V2ReMn (space group Fm-3m) by r2SCAN meta-GGA => volume of the conventional unit cell (Z = 4) 215.7 Å³, volume per atom 13.48 Å³
Fe8Ir (space group C2/m) by DFT (PBEsol) => volume of the conventional unit cell (18 atoms) 206.1 Å³
L11 NiCu (space group R-3m) by WC => volume of the conventional unit cell (hexagonal axes, 6 atoms) 64.39 Å³
SnN (space group P-62m) by r²SCAN-L => volume of the conventional unit cell (Z = 3) 87.02 Å³
ordered Rb0.5K0.5Sr0.5Ca0.5Sb (space group Pmm2) by DFT (PBEsol) => volume of the conventional unit cell 246.8 Å³, number of atoms in the cell 6
LiPS (space group P21/m) by DFT-LDA => volume of the conventional unit cell 105.8 Å³, number of atoms in the cell 6
La3YSc4O12 (space group Pm) by HSE06 hybrid DFT => volume of the conventional unit cell 260.0 Å³, number of atoms in the cell 20
Hg4SSe2Te (space group Cmmm) by DFT (PBEsol) => volume of the conventional unit cell 371.0 Å³, number of formula units Z 2
NiSO4 (space group Cmcm) by r2SCAN meta-GGA => volume of the conventional unit cell (Z = 4) 255.1 Å³, volume per atom 10.63 Å³
WMo3S6Se2 (space group Cm) by PBE+D3(BJ) => volume of the conventional unit cell 430.1 Å³, number of atoms in the cell 24
Sn12Ge11OsO48 (space group Cmmm) by B3LYP => volume of the conventional unit cell (Z = 2) 1581 Å³
Au2MgSiTe4 (space group I-4) by PET-MAD-S 1.6 (machine-learned potential) => volume of the conventional unit cell 487.4 Å³, number of atoms in the cell 16